First-principles data

[r2SCAN meta-GGA] Zn2LaSr (P4/mmm, tetragonal): unit cell volume = 111.6 Å³, number of atoms in the cell = 4
[GGA-PBEsol] Zn2HgCd3Te6 (P1, triclinic): unit cell volume = 383.3 Å³, number of atoms in the cell = 12, volume per atom = 31.94 Å³
[GGA-PBEsol] PdAuSn4Sb4 (C222): unit cell volume = 494.3 Å³, number of formula units Z = 2
[r2SCAN meta-GGA] PrTiN2 (Pmmn): unit cell volume = 109.5 Å³, number of formula units Z = 2